Task: estimate the DFT (r2SCAN) result for monoclinic NiAgSb4 in P21/c.
Answer: volume 23.0 Å³ per atom

Q: What does r2SCAN+rVV10 give for monoclinic Zn(C2NF3)2(AsF6)2 in P21/c?
A: The electron mass (along c) is 1.4 m_e and the electron mass (along b) is 1.5 m_e.

Q: What does r2SCAN+rVV10 give for cubic ordered InSb0.25As0.75 in P-43m (temp. 600 K)?
A: The lattice thermal conductivity is 5.8 W/(m K), the isotopically pure lattice thermal conductivity is 5.8 W/(m K), the lattice thermal conductivity in 100 nm grains is 3.0 W/(m K), the lattice thermal diffusivity is 4.2 mm²/s, the isochoric heat capacity is 1.38 MJ/(m³ K) and the heat capacity weighted anharmonic linewidth percent of frequency is 2.4.

Task: estimate the DFT (r2SCAN) result for monoclinic GePN3 in P21.
Answer: formation energy -0.28 eV per atom

Q: What does DFT (r2SCAN) give for FeGaIn in Pmmm (spins alternating (010) planes)?
A: The density of states within about 0.4 eV of the Fermi level is 0.428 states/eV per atom and the largest spin moment on one atom is 2.088 μB.

Task: estimate the DFT (r2SCAN) result for MoRh6Zn in P4/mmm.
Answer: field gradient Vzz (Mo) -0.20 ×10²¹ V/m², field gradient's asymmetry (Mo) 0.00, quadrupole coupling size (Mo) 0.108 MHz, highest NQR line (Mo) 0.033 MHz, field gradient Vzz (Zn) 1.40 ×10²¹ V/m² and field gradient's asymmetry (Zn) 0.00

Q: What does r2SCAN with HSE06 band edges give for the point defect N_{O} in monoclinic Sr6Pd5O15 in C2 (Wyckoff position 2b at (0, 0.32, 0.5))?
A: The zero phonon line (hole capture at charge -1) is 1.30 eV, the relaxation energy (hole capture at charge -1) is 0.43 eV and the emission peak if radiative (hole capture at charge -1) is 0.87 eV.

Q: What does r2SCAN+rVV10 shifted to the HSE06 gap give for orthorhombic ThPoS in Pnma?
A: The calculated onset above band gap is 0.43 eV, the onset of direct absorption at 10 per μm is 2.13 eV, the direct absorption at 589 nm is 9.1 per μm and the efficiency of an ideal solar cell 0.5 μm thick by direct absorption is 13.9 %.